Q: What does r2SCAN+rVV10 give for cubic Ni3 S4 in Fd-3m?
A: The volume of the conventional unit cell (56 atoms) is 825.4 Å³.

Q: What does GGA-PBEsol give for tetragonal Cr1 O6 Sr2 Ti1 in P4/mmm?
A: The cell volume V (10 atoms) is 113.7 Å³.

Q: What does r2SCAN meta-GGA give for Zn5OS4 in Cmc21?
A: The cell volume V (120 atoms) is 2170 Å³.

Task: estimate the MS-B86bl result for trigonal Ag2 Ga1 O4 Sb1 in P-3m1.
Answer: volume of the conventional unit cell (8 atoms) 114.8 Å³

Task: estimate the r2SCAN meta-GGA result for RhCdIn in Imma.
Answer: volume of the unit cell 250.7 Å³, number of formula units Z 4 and volume per atom 20.89 Å³

Q: What does GGA-PBEsol give for rhombohedral Al1 As2 In3 P2 in R3m?
A: The cell volume V (hexagonal axes, 24 atoms) is 609.4 Å³ and the volume per atom is 25.39 Å³.

Q: What does GGA-PBEsol give for IrNi4 in Immm?
A: The unit cell volume (10 atoms) is 112.2 Å³.

Q: What does r2SCAN meta-GGA give for cubic Ca1 P1 Rh1 in P2_13?
A: The cell volume is 234.6 Å³ and the number of formula units Z is 4.